First-principles data

crystal, space group, theory, resistivity rise at 300 K [% per K], resistivity at 77 K [μΩ cm], resistivity of 8nm wire along best of three axes at 300 K [μΩ cm], current weighted mean free path at 300 K [nm], Drude lifetime at 300 K [fs], electronic thermal conductivity by Wiedemann Franz at 300 K [W/(m K)]
Al1 Hf1 Pt1, P-62m, PBEsol + spin-orbit coupling, 0.35, 21, 47, 2.5, 5.8, 7.5
La2 Ni3 Si2, P21/c, PBEsol, 0.36, 30, 160, 2.1, 8.9, 4.4
Pd1 Pt2 Sr2, Immm, PBEsol + spin-orbit coupling, 0.35, 4.2, 30, 16, 23, 35
Hf, P6/mmm, PBEsol + spin-orbit coupling, 0.35, 7.4, 50, 4.5, 9.5, 20